DFT results

Crystal, Symmetry, System, Functional, Remark, Result, lab value
francium zinc selenide (Fr2Zn2Se3), C2/m, -, HSE06 hybrid DFT, -, computed band gap 2.05 eV, -
Mn-Zn compound Mn3Zn, P4/mmm, -, r2SCAN meta-GGA, -, volume 14.5 Å³ per atom, -
YInSeS, R3m, -, HSE06 hybrid DFT, -, computed least direct gap 2.62 eV; computed band gap with spin-orbit coupling 1.40 eV, -
ordered Hg0.25Zn0.75Se, P-43m, -, DD-RSH-CAM with spin-orbit coupling, -, computed band gap 1.94 eV, -
La6YIn2, C2/m, -, r2SCAN meta-GGA, -, elastic constant (C46) -1.0 GPa, -
ordered In0.5Al0.5P, P-4m2, "In vacancy (V(In)), defect formation energy minimized over growth conditions", r²SCAN with HSE06 band edges, -, formation energy with Fermi level at valence band top (charge +3) 1.51 eV; formation energy with Fermi level at valence band top (charge +2) 2.21 eV; formation energy with Fermi level at valence band top (charge +1) 2.65 eV; formation energy with Fermi level at valence band top (charge 0) 3.94 eV; formation energy with Fermi level at valence band top (charge -1) 4.57 eV; formation energy with Fermi level at valence band top (charge -2) 5.60 eV, -
LaScZnAl, F-43m, -, r2SCAN meta-GGA, -, interband ε2 (3 eV) 16; interband ε2 (5 eV) 4.4, -
sodium trihydrogen selenite, P21/c, -, r2SCAN meta-GGA, -, "electrons per atom (filled shells, H 1s) 0.4; band centre from the valence band top (filled shells, H 1s) -7.04 eV; electrons per atom (filled shells, Se 4p) 2.2; band centre from the valence band top (filled shells, Se 4p) -4.69 eV; electrons per atom (filled shells, O 2p) 4.9; band centre from the valence band top (filled shells, O 2p) -2.67 eV", -
zinc tin selenide (ZnSn2Se4), C2, -, r²SCAN+rVV10 shifted to the HSE06 gap, -, computed onset above band gap 0.73 eV; onset of direct absorption at 10 per μm 1.41 eV; efficiency of an ideal solar cell 0.5 μm thick by direct absorption 8.6 %, -
Zn2Sn2AsP3, C2, As vacancy, r²SCAN with HSE06 band edges, -, transition level above valence band (+1/0) 0.59 eV; transition level below conduction band (+1/0) 0.80 eV; transition level above valence band (0/-1) 0.89 eV; transition level below conduction band (0/-1) 0.51 eV, -
rhodium germanide (RhGe4), P3121, -, r2SCAN meta-GGA, -, computed band gap 0.00 eV, "band gap = 0 eV (hexagonal, a metal, no gap)"
Ta-Nb-W compound Ta6NbW2, C2/m, -, r2SCAN meta-GGA, -, states at the Fermi level 0.97 per eV per atom, -
Ba-Zn-Al compound Ba3Zn2Al4, C2/m, -, r2SCAN meta-GGA, -, colour CIELAB (L*) 75; colour CIELAB (a*) -2; colour CIELAB (b*) 0.00; colour CIELAB (C*) 2, -
c-boron nitride, -, -, "PET-OMAD, harmonic, on a structure that the potential relaxed and DFT didn't", -, TO phonon at Γ 1030 cm⁻¹, zone-centre TO phonon = 130.9 meV (zincblende)
ruthenium iridium oxide (RuIrO4), Cmmm, under uniaxial strain of +2% in the [010] direction, rSCAN, -, volume 10.7 Å³ per atom, -
tetragonal chalcocite (cuprous sulfide), -, -, r2SCAN meta-GGA, signs depend on the cell's orientation, electrons' part of the Pockels coefficient (r41) 0.00 pm/V, -
Ag-In-Ga compound Ag2In2Ga, C2/m, -, r2SCAN meta-GGA, -, field gradient Vzz (Ga) -8.01 ×10²¹ V/m²; field gradient's asymmetry (Ga) 0.79; quadrupole coupling size (Ga) 33.1 MHz; highest NQR line (Ga) 18.2 MHz, -
Ba2CoTeO6, Fm-3m, at a temperature of 300 K, r²SCAN+U, -, frequency below which heat is carried in 100 nm grains (50%) 87 cm-1; frequency below which heat is carried in 100 nm grains (90%) 357 cm-1, -
cesium iron palladium fluoride (CsFePdF6), P312, -, r²SCAN+U shifted to the HSE06 gap, -, refractive index at 589 nm (across c) 1.55; refractive index at 589 nm (along c) 1.49, -
hafnium tantalum vanadium nitride (Hf2TaVN2), P4mm, -, r2SCAN meta-GGA, -, volume 13.2 Å³ per atom, -
Ti2Nb3Zn3, Pmmm, -, r2SCAN meta-GGA, -, plasma frequency 3.41 eV; rms Fermi velocity 3.36 ×10⁵ m/s; resistivity times mean free path 15.2 ×10⁻¹⁶ Ω m²; lowest plasma frequency 2.65 eV; highest plasma frequency 4.10 eV; resistivity times mean free path along best axis 10.3 ×10⁻¹⁶ Ω m², -
Nb-V-Mo compound Nb3VMo8, Immm, -, r2SCAN meta-GGA, -, elastic constant (C44) 82.1 GPa; elastic constant (C55) 82.3 GPa; elastic constant (C66) 145 GPa, -
sodium magnesium antimonide (NaMgSb), P4/nmm, "Sc-on-Mg substitution (Sc(Mg)), 1/8 substitution", r2SCAN meta-GGA, -, lattice constant a 4.650 Å; lattice constant c 7.654 Å; mean distance from the doped site to its 12 nearest neighbours 3.276 Å; change in volume per atom 0.606 %, -
Bi2Te3-type diindium tritelluride, -, under uniaxial strain of +2.4% in the [0001] direction, rVV10, -, lowest optical phonon at the zone centre (negative if imaginary) -26.83 cm⁻¹, -
MgMn3SSe3, P3m1, -, DFT (PBEsol), -, lowest optical phonon at the zone centre (negative if imaginary) 29.12 cm⁻¹, -
silver palladium sulfide (AgPd3S4), P42/m, -, r2SCAN meta-GGA, -, formation energy -0.36 eV per atom, -
lanthanum copper arsenide (LaCu2As2), P-3m1, -, MACE-MPA-0 (machine-learned potential), -, elastic constant C11 126.4 GPa; elastic constant C12 42.70 GPa; elastic constant C13 52.10 GPa; elastic constant C33 132.8 GPa; elastic constant C44 -5.33 GPa, -
BeHg3TeS3, R3m, "-2.4% uniaxial strain along [1-100], other dimensions held", DD-r²SCANH, -, computed band gap 1.29 eV, -
CsVO(SO4)2, P21/c, -, r2SCAN meta-GGA, -, electron density of states mass 16 m_e; effective density of conduction states at 300 K 1.6e+21 per cm³; distance to the next conduction band 0.00 eV; hole density of states mass 25 m_e; effective density of valence states at 300 K 3.1e+21 per cm³; distance to the next valence band 0.00 eV, -
nickel tantalum oxide (NiTaO4), I41md, -, r²SCAN+U, -, "sizes of spin moments (with spin-orbit coupling, Ni) 1.16 μB; net spin moment (with spin-orbit coupling) 1.00 μB per formula unit", -
Mg-Ru-Ga compound MgRuGa, Pmmm, -, r2SCAN meta-GGA, -, net magnetic moment 0.00 μB per atom, -
chromium monophosphide, Cmcm, -, r²SCAN-L, -, computed band gap 0.00 eV, -